{"compound": "Y2CuSn6", "space_group": "Cmmm, No. 65", "method": "DFT-r2SCAN", "ρ [g/cm3]": 7.12, "signed distance to the hull of all other phases (positive above) [meV atom⁻¹]": 21, "E_coh per atom [eV/atom]": 3.94, "electronic DOS g(E_F) [per eV per atom]": 0.29}
{"compound": "(C6H10N2)(ClO4)2", "space_group": "P-1, No. 2", "method": "r²SCAN+rVV10", "effective mass of holes at 2° to the a-axis [m0]": 1.5, "hole effective mass at 8° from [111] [m0]": 12}